Q: What does r²SCAN with independent particles and HSE06's gap, where absorption reaches 1 per μm give for Cd2Zn2TeSe3 [C2]?
A: The photon energy at which the absorption coefficient reaches 1 μm⁻¹ is 1.85 eV.

Task: estimate the r²SCAN with independent particles and HSE06's gap, where absorption reaches 1 per μm result for OsMg2H6 [Fm-3m] (remark: 0.61 eV above the gap).
Answer: photon energy at which the absorption coefficient reaches 1 μm⁻¹ 5.27 eV